Calculated properties

r2SCAN run on CrTi5MoN7 in No. 160, lattice parameters set to CrTi5HfN7 values finished: net magnetic moment μ = 0.17 μB/atom
r2SCAN run on Ta2Pd3Se8 in No. 55 finished: shear modulus G = 17 GPa, Young's modulus = 42 GPa
r2SCAN run on Ca3Ir in No. 62 finished: Re εr at 633 nm wavelength = -2.7, imaginary part of the dielectric function at 633 nm = 14
r2SCAN run on Nb3Fe4Ge4 in No. 71 finished: cell volume per atom = 14.7 Å³/atom
r2SCAN run on Hf3Cr2Ga6 in No. 59 finished: net magnetic moment μ = 0.00 μB/atom
r2SCAN+rVV10 with HSE06 band edges run on 2H-MoS2 in P63/mmc, Sn on Mo's site finished: acceptor level (0/-1) above Ev = 0.40 eV, acceptor level (0/-1) below Ec = 1.07 eV, double acceptor level (-1/-2) above Ev = 0.94 eV, double acceptor level (-1/-2) below Ec = 0.53 eV
r2SCAN run on FePt5 in C2/m finished: Fermi-level density of states g(EF) in the presence of SOC = 0.78 per eV per atom, cohesive energy per atom with spin-orbit coupling (SOC) = 5.23 eV per atom
HSE06 run on IrSF in No. 156 finished: theoretical lowest direct bandgap = 3.16 eV, theoretical electronic band gap Eg with SOC included = 1.90 eV, theoretical smallest same-k valence-to-conduction gap with SOC = 2.64 eV
HSE06 run on Mg2NiO3 in No. 71 finished: high-frequency dielectric constant = 3.58, index of refraction (n) = 1.89, n_max − n_min = 0.062, normal-incidence reflectivity from ε∞ = 0.095, αel = 6.12 Å³ per formula unit
r2SCAN run on Ru5Rh7 in No. 65 finished: spectral extent of optical hyperbolicity = 0.00 eV, ⟨ε2^inter⟩ (800–2500 nm) = 104
r2SCAN run on BaSr2PbF8 in No. 139 finished: hole polaron binding energy (Fröhlich model) = 549 meV, electron Fröhlich polaron binding energy = 326 meV
HSE06 run on magnesium monoxide, temperature: 300, grain: 20 finished: c-axis lattice thermal conductivity at 300 K from the Boltzmann transport equation with HSE06 = 54.43 W m⁻¹ K⁻¹ [measured: thermal conductivity 36 W/(m K) (filler material)]
LAK run on Ag2CdSiS3Te in No. 8 finished: directional harmonic mean hole mass ⟨1/mh*⟩⁻¹ = 0.903 m_0
r2SCAN run on Ba2Mg2As2O in No. 12, evaluated at temperature T = 300 K finished: phonon frequency below which 50% of the heat is carried = 42 1/cm, phonon frequency below which 90% of the heat is carried = 136 1/cm
r2SCAN run on GeS2 in I-42d, at 4 GPa finished: volumetric strain = -12.79 %
r2SCAN+rVV10 run on I4/m Hf5Te4(110) on Fm-3m Cu(100) finished: work of separation = 1.80 J m⁻², minimum distance across the interface d_min = 2.62 Å, contact potential difference Φ(Hf5Te4) − Φ(Cu) = -1.10 eV
r2SCAN run on NaHg2GaF8 in No. 10 finished: E(VB) − E(VB−1) = 0.07 eV
r2SCAN run on Ti3VZn4 in Pmmm finished: electron occupation of the 3d subshell per titanium atom = 3.2, occupied Ti 3d band center relative to the Fermi level = -1.47 eV, electron occupation of the 3d subshell per vanadium atom = 4.1, occupied V 3d band center relative to the Fermi level = -1.56 eV, electron occupation of the 3d subshell per zinc atom = 9.9, occupied Zn 3d band center relative to the Fermi level = -7.24 eV
HSE06 run on Rb3SbF6 in No. 146, +2% (0001) biaxial strain, out-of-plane dimension fixed finished: theoretical energy band gap = 5.73 eV
r2SCAN+rVV10 run on K2NiVS4 in No. 70, evaluated at temperature T = 300 K finished: phonon frequency below which 50% of the heat is carried = 49 1/cm, phonon frequency below which 90% of the heat is carried = 135 1/cm
HSE06 + SOC run on Ba4BiInO8 in No. 65, holes finished: Seebeck coefficient at 600 K and a carrier concentration of 1e+18 cm⁻³ = 705 uV/K, Seebeck coefficient at 600 K and a carrier concentration of 1e+19 cm⁻³ = 507 uV/K, Seebeck coefficient at 600 K and a carrier concentration of 1e+20 cm⁻³ = 310 uV/K, Seebeck coefficient at 600 K and a carrier concentration of 1e+21 cm⁻³ = 126 uV/K
r2SCAN run on Sc8GeP3Se4 in No. 166 finished: Sc 3d partial density of states at the Fermi level per eV per Sc atom = 0.62, Ge 4s partial density of states at the Fermi level per eV per Ge atom = 0.002, Ge 4p partial density of states at the Fermi level per eV per Ge atom = 0.092, P 3p partial density of states at the Fermi level per eV per P atom = 0.055, Se 4p partial density of states at the Fermi level per eV per Se atom = 0.068
r2SCAN run on SrNi4In6 in No. 121 finished: Sr 4d partial density of states at the Fermi level per eV per Sr atom = 0.39, Ni 3d partial density of states at the Fermi level per eV per Ni atom = 0.55, In 5s partial density of states at the Fermi level per eV per In atom = 0.035, In 5p partial density of states at the Fermi level per eV per In atom = 0.39
r2SCAN run on Y2Zn2Al3 in No. 63 finished: cell volume per atom = 20.2 Å³/atom